Simulation summary

1. RbCdP (rubidium cadmium phosphide) [P6₃/mmc, hexagonal]: r2SCAN+rVV10 hull distance 13 meV atom⁻¹, atomisation energy per atom 2.35 eV atom⁻¹, mass density 4.31 g/cm³
2. TaMnTe₂ (tantalum manganese telluride) [P2₁/c, monoclinic]: r2SCAN+D3(BJ) compression modulus 50 GPa
3. Tb₂Rh₃Ge₅ (terbium rhodium germanide) [Ibam, orthorhombic]: r2SCAN mean net atomic charge of Tb from Bader analysis 1.64 e, mean net atomic charge of Rh from Bader analysis -0.87 e, mean net atomic charge of Ge from Bader analysis -0.14 e
4. RbTlCu2I4 [I222]: r2SCAN+rVV10 mean Bader atomic volume of rubidium 27.7 Å³, mean Bader atomic volume of thallium 33.0 Å³, mean Bader atomic volume of copper 19.4 Å³, mean Bader atomic volume of iodine 46.8 Å³
5. amorphous SiO₂, Mg in an interstitial position, site average, EF = 0 at the VBM, chemical potential of Mg set to hcp bulk: r2SCAN (remark: the same calculation in HSE06 failed its lab check; a learned potential made the glass) formation energy in charge state +2 -5.70 eV, formation energy in charge state +1 -2.36 eV, formation energy in charge state 0 1.68 eV
6. NaGaBr3 [P21/m]: r2SCAN+rVV10 hull distance 0.0 meV atom⁻¹, atomisation energy per atom 2.98 eV atom⁻¹, mass density 3.67 g/cm³
7. TiSn₂O₆ (titanium tin oxide) [P4₂/mnm, tetragonal], hole transport: r2SCAN with spin–orbit coupling absolute Seebeck coefficient S(T = 300 K) at doping level N = 1e+18 cm⁻³ 553 uV/K, absolute Seebeck coefficient S(T = 300 K) at doping level N = 1e+19 cm⁻³ 356 uV/K, absolute Seebeck coefficient S(T = 300 K) at doping level N = 1e+20 cm⁻³ 171 uV/K, absolute Seebeck coefficient S(T = 300 K) at doping level N = 1e+21 cm⁻³ 42 uV/K
8. K₂MgSn₂S₆ (potassium magnesium tin sulfide) [C2/m, monoclinic]: r2SCAN+rVV10 heat capacity per unit mass at constant volume and 298 K 0.474 kJ/(kg K)
9. Mg₂Cs₂SbAs [P4mm, tetragonal]: r2SCAN with spin–orbit coupling SOC-induced valence-band spin splitting 0.00 meV, magnitude of the conduction-band spin splitting 0.00 meV
10. scheelite-type MoSrO₄ [I4₁/a, tetragonal], (001) in-plane biaxial strain of +1.5%: r2SCAN lowest q = 0 optical phonon frequency ν_opt (minus sign if imaginary) 101.3 cm-1, direction-averaged optical dielectric constant 3.423, directionally averaged long-wavelength refractive index 1.850, refractive index difference ne − no -0.002 [measured: unstrained MoSrO4 (I41/a): refractive index 1.91 (at 589 nm)]
11. Rh₈CdZn₇Sb₈ (rhodium cadmium zinc antimonide) [Immm, orthorhombic]: r2SCAN+rVV10 shear modulus G 39 GPa, Young's modulus 103 GPa
12. amorphous Sn73W16In11 oxide: r2SCAN (remark: a learned potential made the glass) static dielectric constant 15.045
13. LaZr on amorphous HfO2: r2SCAN (remark: a learned potential made the glass; this method failed a lab check: effective work function on HfO₂) effective metal work function 3.263 eV
14. Sn₄B₂TeSe [P6̄m2, hexagonal]: PBEsol calculated band gap 0.00 eV
15. CaMnN3 [Cmcm]: r2SCAN optical reflectivity R at 450 nm 38 %, optical reflectivity R at 550 nm 51 %, optical reflectivity R at 633 nm 46 %, optical reflectivity R at 650 nm 44 %
16. PbGeS₂ [P2₁/c, monoclinic]: r2SCAN calculated lowest direct bandgap 1.68 eV
17. V3W2C3 [I4/mmm], (112) surface: PBEsol surface energy per unit area 2.31 J/m²
18. Co₂O₃H₃Cl [C2/m, monoclinic]: r2SCAN+U mean Bader atomic volume of cobalt 9.9 Å³, mean Bader atomic volume of oxygen 14.4 Å³, mean Bader atomic volume of hydrogen 2.5 Å³, mean Bader atomic volume of chlorine 27.0 Å³
19. Ge0.5Pt0.5O2 [P42/mnm], random alloy: HSE06 (remark: The cell didn't keep the structure that is given, since the atoms of one kind of site moved 0.14 Å together, so its values are those of a distorted form) calculated band gap 2.60 eV
20. pyrochlore Sc₂Si₂O₇ [Fd3̄m, cubic]: r2SCAN+D3(BJ)-ATM (remark: without LO-TO splitting) maximum zone-center phonon frequency (no LO-TO splitting) 886 cm-1
21. CuGeON [Pmc2₁, orthorhombic], n-type carriers: r2SCAN with spin–orbit coupling absolute Seebeck coefficient S(T = 300 K) at doping level N = 1e+18 cm⁻³ -412 uV/K, absolute Seebeck coefficient S(T = 300 K) at doping level N = 1e+19 cm⁻³ -220 uV/K, absolute Seebeck coefficient S(T = 300 K) at doping level N = 1e+20 cm⁻³ -72 uV/K
22. B4 MgSe, Mg-site vanadium: r2SCAN+rVV10 with HSE06 band edges zero-phonon energy for hole capture at a centre of charge 0 1.98 eV, Franck–Condon relaxation energy on hole trapping by the 0 charge state 0.51 eV, average phonon energy ⟨ħω⟩ for hole trapping at a defect of charge 0 27 meV, lower limit on the Huang–Rhys factor for hole capture by a center of charge 0 18.8, classical barrier for nonradiative hole capture in charge state 0 1.05 eV, vertical emission energy for radiative hole capture by the 0 state 1.47 eV
23. Ba₂GdC₂O₆F₃ [Pbcn, orthorhombic]: r2SCAN √⟨u_a²⟩ of F at 298 K 0.118 angstrom, √⟨u_b²⟩ of F at 298 K 0.109 angstrom, rms displacement of F along c at 298 K 0.105 angstrom
24. Ti₅Ta₃N₉ (titanium tantalum nitride) [P1, triclinic]: r2SCAN, for the best-conducting or the mean polarisation (remark: above a zero of ε1 at 2.74 eV that is too damped to count) ħω_p of the lowest plasmon (most conductive polarisation or polarisation average) 15.64 eV
25. NdZnSi (neodymium zinc silicide) [P6̄m2, hexagonal]: r2SCAN compression modulus 87 GPa
26. Mg₄SnS₆ (magnesium tin sulfide) [Cc, monoclinic]: r2SCAN shifted to the HSE06 gap optical absorption edge at 1 μm⁻¹ (direct transitions only) 3.60 eV, calculated offset of the absorption onset above the band gap 0.17 eV, optical absorption edge at 10 μm⁻¹ (direct transitions only) 4.11 eV, direct absorption coefficient at 589 nm 0.00 per μm, theoretical maximum power conversion efficiency of a 0.5 μm thick solar cell from direct absorption 1.0 %
27. MnFr₄Sb₂Cl₁₂ [R3̄m, rhombohedral]: HSE06 calculated band gap with SOC 3.30 eV
28. C10H8AgN2O10V4 [P-1]: r2SCAN+rVV10 spin polarization of the current 100 %
29. ordered Hf₀.₇₅Ti₀.₂₅S₂ [R3̄m, rhombohedral], 2D sheet, 2 monolayers: rVV10 cleavage energy Ecl 0.39 J/m²
30. TlTe₂O₆ [Fd3̄m, cubic]: r2SCAN electric field gradient (EFG) Vzz at thallium nuclei 0.00 ×10²¹ V/m², electric field gradient (EFG) Vzz at tellurium nuclei -6.40 ×10²¹ V/m², η of the EFG at Te 0.00, electric field gradient (EFG) Vzz at oxygen nuclei 15.3 ×10²¹ V/m², η of the EFG at O 0.38, absolute value of eQV_zz/h at the oxygen nucleus 9.49 MHz
31. SmPS [Pnma], at 300 K: r2SCAN 3rd-order/2nd-order force ratio in percent for thermal displacements with classical statistics 17, four-phonon scattering as a percentage of all scattering of heat-carrying phonons 4, percentage contribution of tunneling to thermal conductivity 3
32. intermetallic CoGa₃ [P4₂/mnm, tetragonal]: r2SCAN thermal pressure coefficient along the a axis at room temperature 3.6 MPa/K, ∂Pb/∂T at constant strain at room temperature 3.6 MPa/K, thermal pressure coefficient along the c axis at room temperature 2.7 MPa/K